Computed values

r2SCAN (on a learned potential's structures, which DFT didn't relax again where its forces were small, with any size correction from that potential's own relaxations) predicts that Y<sub>2</sub>In<sub>4</sub>O<sub>9</sub> [P6<sub>3</sub>cm, hexagonal] (ion: Cu, by: interstitial, directions: 1) has a migration barrier for interstitial Cu along the easiest path of 0.91 eV.
HSE06 predicts that Ac<sub>3</sub>MoN<sub>5</sub> [I4/mcm, tetragonal] has a theoretical least direct gap of 1.53 eV, a theoretical band gap with spin-orbit coupling of 1.34 eV and a theoretical least direct gap with spin-orbit coupling of 1.41 eV.
r2SCAN predicts that V<sub>2</sub>MoCo<sub>9</sub> [P4/mmm, tetragonal] has a site moments (V) of -1.03 μB and a site moments (Mo) of -0.34 μB.
r2SCAN predicts that Ba<sub>2</sub>AgZn<sub>3</sub>Ge<sub>4</sub> [P-4m2, tetragonal] has a bulk modulus of 61 GPa.
r2SCAN with HSE06 band edges predicts that a W<sub>i</sub> center in Zn<sub>3</sub>WN<sub>4</sub> [Pmn2<sub>1</sub>, orthorhombic] has a transition level above valence band (+4/+3) of 1.57 eV and a transition level below conduction band (+4/+3) of 2.28 eV.
r2SCAN predicts that BeS [P63mc] (at 300 K) has a lattice thermal conductivity of 98 W/(m K), an isotopically pure lattice thermal conductivity of 100 W/(m K), a lattice thermal conductivity in 100 nm grains of 41 W/(m K), a lattice thermal diffusivity of 47 mm²/s, an isochoric heat capacity of 2.08 MJ/(m³ K) and a heat capacity weighted anharmonic linewidth percent of frequency of 0.32.
r2SCAN predicts that AgRhS2 [R-3m] has a formation energy of -0.47 eV per atom.
HSE06 gives the (010) Sr<sub>3</sub>Al<sub>2</sub>Si<sub>2</sub> surface [Immm, orthorhombic] (film thickness 9.5 Å) a theoretical band gap of 0.00 eV.
r2SCAN gives the (01-12) Li<sub>3</sub>LaAs<sub>2</sub> surface [P-3m1, trigonal] (top layer As, then Li, from the bulk band edges) a surface electron affinity of 3.37 eV.
HSE06+SOC gives electrons in Al2BiAs [I-42d] a highest power factor over relaxation time (with a coefficient of at least 100 microvolt per K, 300 K) of 8.5 ×10¹⁰ W/(m K² s) and a highest power factor over relaxation time (with a coefficient of at least 100 microvolt per K, 600 K) of 33 ×10¹⁰ W/(m K² s).
HSE06 gives K<sub>3</sub>Ta<sub>2</sub>BiO<sub>9</sub> [P-3m1, trigonal] (under biaxial strain of +0.75% in the (0001) plane) a theoretical smallest direct gap of 3.344 eV, an energy relative to the unstrained cell of 1.550 meV/atom and a mean in-plane stress, positive in tension of 2.508 GPa.
revTPSS predicts that Mg<sub>6</sub>Zn<sub>3</sub>Ga [P6<sub>3</sub>mc, hexagonal] has a net magnetic moment of 0.00 μB per atom.
PBEsol predicts that Ba<sub>2</sub>CaRuO<sub>6</sub> [I4/m, tetragonal] (remark: not the ground state; without LO-TO splitting) has a highest zone-center phonon frequency of 750 cm⁻¹.
r2SCAN+SOC gives LuPt<sub>2</sub>B [P6<sub>2</sub>22, hexagonal] (remark: The undoped crystal's own electrons and holes change the coefficient by 10 μV/K or more up to 10²¹ per cm³ at 300 K, up to 10²¹ at 600 K and up to 10²¹ at 900 K, and the second set's often at heavier doping and lower temperature too. Those values, of which some even have their sign reversed, hang on the overlap, and on giving electrons and holes the same relaxation time. r2SCAN can close a real gap. HSE06 gives these bands no gap) a undoped carriers of each sign (300 K) of 3.7e+20 per cm³, a undoped carriers of each sign (600 K) of 4.8e+20 per cm³ and a undoped carriers of each sign (900 K) of 6.2e+20 per cm³.
r2SCAN predicts that Cu3Ni3Sb2 [Fmmm] has a volume of 13.4 Å³ per atom.
r2SCAN predicts that HfZrGe<sub>2</sub>O<sub>8</sub> [Cm, monoclinic] (at p = 15 GPa) (remark: without LO-TO splitting) has a highest zone-center phonon frequency of 869 cm⁻¹.
HSE06 gives the V<sub>Te</sub>–V<sub>Te</sub> complex in CdTe a binding energy (positive if they attract) (v_Te(+2) + v_Te(+2) → v_Te–v_Te(+4)) of -1.11 eV, a binding energy (positive if they attract) (v_Te(0) + v_Te(+2) → v_Te–v_Te(+2)) of 0.42 eV and a binding energy (positive if they attract) (v_Te(0) + v_Te(0) → v_Te–v_Te(0)) of 0.48 eV.
HSE06 gives Sr<sub>3</sub>SnTe<sub>4</sub> [Pmm2, orthorhombic] (uniaxial strain ε = -1% along [001]) a longest distance from Sn to its first shell of neighbours of 3.559 Å and a mean transverse strain of 0.246 %.
r2SCAN+rVV10 predicts that cubic MgAl<sub>2</sub>O<sub>4</sub>(111) with a fcc Ag(111) overlayer, coincidence cell 3 has a shortest distance across of 2.31 Å and an interface dipole of 2.43 eV.
r2SCAN gives AgZnPO<sub>4</sub> [P2<sub>1</sub>/c, monoclinic] a distance to the next valence band of 0.00 eV.
PBEsol gives BaSn<sub>3</sub>Te<sub>4</sub> [Cmmm, orthorhombic] a shear modulus (Hill average) of 21.64 GPa, a Young's modulus (Hill average) of 55.39 GPa, a Poisson's ratio (Hill average) of 0.280, a longitudinal speed of sound in a polycrystal of 3.395 km/s and a transverse speed of sound in a polycrystal of 1.878 km/s.
r2SCAN+U predicts that Ca<sub>2</sub>CoZrO<sub>6</sub> [P2<sub>1</sub>/c, monoclinic] has a vibrational free energy (50 K) of 64 meV/atom, a vibrational free energy (100 K) of 63 meV/atom, a vibrational free energy (200 K) of 55 meV/atom, a vibrational free energy (298 K) of 40 meV/atom, a vibrational free energy (600 K) of -44 meV/atom and a vibrational free energy (1000 K) of -211 meV/atom.
r2SCAN shifted to the HSE06 gap predicts that Ba<sub>2</sub>SrMoO<sub>6</sub> [P2<sub>1</sub>/c, monoclinic] has an onset of direct absorption at 1 per μm of 3.97 eV, a theoretical onset above band gap of 0.37 eV, an onset of direct absorption at 10 per μm of 4.14 eV, a direct absorption at 589 nm of 0.00 per μm and an efficiency of an ideal solar cell 0.5 μm thick by direct absorption of 0.1 %.
r2SCAN predicts that CaZn<sub>9</sub>In<sub>2</sub> [R-3m, rhombohedral] has a width of hyperbolic range of 0.00 eV and a mean interband ε2 from 800 to 2500 nm of 80.
r2SCAN predicts that a neutral V<sub>O</sub> center in Tb<sub>2</sub>BiO<sub>2</sub> [I4/mmm, tetragonal] (O-rich growth conditions) has a formation energy of 6.48 eV.
HSE06+SOC predicts that the Mg<sub>0.0625</sub>Cd<sub>0.0625</sub>Zn<sub>0.875</sub>O/ZnO heterojunction grown on ZnO(10−10) has an electron barrier from the first layer into the second of 0.0715 eV, a theoretical first layer's gap of 2.44 eV and a theoretical second layer's gap of 2.47 eV.
HSE06 predicts that C<sub>16</sub>H<sub>15</sub>NO<sub>2</sub> [P-1, triclinic] has a theoretical least direct gap of 3.23 eV and a theoretical band gap with spin-orbit coupling of 3.23 eV.
r2SCAN predicts that Y<sub>4</sub>In<sub>2</sub>CN [P-3m1, trigonal] has an interband ε2 (0.5 eV) of 43, an interband ε2 (0.75 eV) of 19, an interband ε2 (1 eV) of 20, an interband ε2 (1.25 eV) of 16, an interband ε2 (1.5 eV) of 13 and an interband ε2 (2 eV) of 10.
r2SCAN gives Mn2CoPo3 [P63/mmc] a density of 8.80 g/cm³, an energy above competing phases of 131 meV/atom, a cohesive energy of 3.04 eV/atom and a states at Fermi level of 0.30 per eV per atom.
r2SCAN+rVV10 predicts that the Ni(111)–X2 oxyorthosilicate-structured Y<sub>2</sub>SiO<sub>5</sub>(−111) interface (remark: this method failed a lab check: a work of adhesion's change between two substrates) has a work of separation of 1.21 J/m², a work of adhesion (at most twice the metal's surface energy) of 1.21 J/m² and a contact angle of 121 degrees.
r2SCAN predicts that the Ga 2p core level of alpha-AgGaO2 [R-3m] (reference: gallium, in space group 64) has a binding energy from the valence band top of 1116.06 eV, a binding energy shift of -0.34 eV, an initial state part of the shift of -2.24 eV and a screening part of the shift of 1.90 eV.
r2SCAN+rVV10 with HSE06 band edges gives a H<sub>i</sub> center in stannite Ag<sub>2</sub>CdSnS<sub>4</sub> (at the defect's most favorable μ limit) a formation energy with Fermi level at valence band top (charge +1) of 0.38 eV and a formation energy with Fermi level at valence band top (charge -1) of 2.71 eV.